Simulation summary

Formula; Symmetry; Functional; Density of states within about 0.2 eV of the Fermi level [states/eV per atom]
monoclinic Hf2TiSi2; C2/m, No. 12; SOGGA11; 0.649